crystal  symmetry  method  result
MgNi2In2  P-3m1  r2SCAN meta-GGA  volume of the conventional unit cell (5 atoms) 85.30 Å³
Pb5ZnS2Te4  Cm  r2SCAN meta-GGA  volume of the conventional unit cell 807.8 Å³; number of formula units Z 2